First-principles data

We ran HSE06 on a disordered solid solution of InAs0.378Sb0.622 (F-43m, no. 216) and found that its computed electronic band gap is 0.24 eV.